Within r²SCAN+U, Bi<sub>2</sub>CoO<sub>5</sub> (space group C2/c, monoclinic) is found to have a Bi 6s electron count per atom (filled states) of 1.6, a band center ε_6s − E<sub>VBM</sub> of occupied Bi states of -8.68 eV, a Bi 6p electron count per atom (filled states) of 1.2, a band center ε_6p − E<sub>VBM</sub> of occupied Bi states of -4.27 eV, a Co 3d electron count per atom (filled states) of 6.8 and a band center ε_3d − E<sub>VBM</sub> of occupied Co states of -4.74 eV.